Simulation summary

Sc2Cu4As5 in I4/mmm by r2SCAN meta-GGA => quadrupole coupling size (Cu) 13.7 MHz, highest NQR line (Cu) 6.93 MHz
hexagonal K<sub>2</sub>Rb<sub>4</sub>SbAs in P-6m2 by r2SCAN+rVV10 => energy above hull 6 meV/atom, cohesive energy 1.87 eV/atom, density 3.00 g/cm³, formation energy with spin-orbit coupling -0.488 eV/atom
tetragonal Ag<sub>2</sub>SrGe<sub>2</sub> in I4/mmm by r2SCAN meta-GGA => electron phonon coupling lambda 0.34, three lowest branches share of lambda 29 %, superconducting temperature 0.00 K, superconducting temperature anisotropic 0.00 K, Sommerfeld coefficient with phonon enhancement 4.7 mJ/(K² mol of formula units), states of both spins at Fermi level 0.30 per eV per atom
cubic Au<sub>5</sub>Ca in F-43m, neutral point defect V<sub>Au</sub>, site 4c at 0.25 0.25 0.25, Au-rich by r2SCAN meta-GGA => formation energy 0.4 eV
tetragonal PbPd<sub>2</sub>Tm<sub>2</sub> in P4/mbm by r2SCAN meta-GGA => bulk modulus 96 GPa
rhombohedral La<sub>2</sub>C in R-3m by r2SCAN+rVV10 => colour CIELAB (L*) 76, colour CIELAB (a*) -3, colour CIELAB (b*) 9, colour CIELAB (C*) 10
trigonal SnLiRbCl<sub>6</sub> in P312, (11-20) facet, 6.5 Å film by PBEsol+D3(BJ) => surface electron affinity 4.2 eV
orthorhombic AlCu<sub>2</sub>Pt<sub>5</sub> in Pbam by r2SCAN meta-GGA => absorption of a small sphere in water (400 to 700 nm) 16 μm²/μm³, absorption of a small sphere in water (700 to 1350 nm) 3.2 μm²/μm³
C4N2S2BrCl in Pnma by HSE06 hybrid DFT => computed band gap 2.4 eV
orthorhombic FeNdO<sub>3</sub> by r2SCAN+U => hole mass (along a) 1.3 m_e, hole mass (along c) 1.4 m_e, hole mass (along b) 2.0 m_e
monoclinic Li<sub>15</sub>N<sub>8</sub>H<sub>9</sub> in Pc by r2SCAN shifted to the HSE06 gap => refractive index at long wavelengths 1.79, electronic permittivity 3.19, refractive index at 589 nm 1.83, birefringence at long wavelengths 0.030, birefringence at 589 nm 0.036, Abbe number 27
Bi2CdS4 in R-3m by r2SCAN+D4 => bulk modulus 38 GPa
monoclinic GaCo<sub>2</sub>U in P2<sub>1</sub>/m by r2SCAN meta-GGA => net magnetic moment 0.0 μB per atom
cubic Cu<sub>3</sub>Li<sub>4</sub>RbF<sub>12</sub> in Im-3 by r2SCAN meta-GGA => field gradient Vzz (Rb) 0.00 ×10²¹ V/m², field gradient Vzz (Li) 0.08 ×10²¹ V/m², field gradient's asymmetry (Li) 0.00, quadrupole coupling size (Li) 0.073 MHz, highest NQR line (Li) 0.036 MHz, field gradient Vzz (Cu) -17.4 ×10²¹ V/m²
tetragonal Sn<sub>2</sub>Cu<sub>6</sub>Sr in P4/mmm by r2SCAN meta-GGA => mean Bader charge (Sr) 1.37 e, mean Bader charge (Cu) -0.09 e, mean Bader charge (Sn) -0.41 e
12H-CdI<sub>2</sub> in P-3m1, 2D form, 1 layer by r2SCAN+D3(BJ) => formation energy -0.9 eV per atom